First-principles data

We ran HSE06 on hexagonal KLiO in P6_3/mmc and found that its unit cell volume is 82.32 Å³ and its number of formula units Z is 2.
When rhombohedral MgSnN2 in R-3m is calculated with WC, the unit cell volume (hexagonal axes) is 138.6 Å³ and the number of formula units Z is 3.
We ran r2SCAN+U+rVV10 on monoclinic RbCdFe2Cl8 in C2/m and found that its volume of the unit cell is 667.0 Å³, its number of formula units Z is 2 and its volume per atom is 27.79 Å³.
When VWMoRu in F-43m is calculated with r2SCAN+SOC, the volume of the conventional unit cell is 233.4 Å³ and the number of formula units Z is 4.
When ZrTi3Si3Ge in Pm is calculated with PET-OMAD-S (machine-learned potential), the unit cell volume is 124.0 Å³ and the number of formula units Z is 1.
When orthorhombic Te2SeO7 in Pmn2_1 is calculated with r²SCAN, the volume of the conventional unit cell (Z = 2) is 313.4 Å³.
We ran LDA on tetragonal ZrVRu2 in P4/mmm and found that its unit cell volume is 58.89 Å³ and its number of formula units Z is 1.
We ran WC on cubic AgCuNiSn in F-43m and found that its volume of the unit cell is 238.7 Å³ and its number of formula units Z is 4.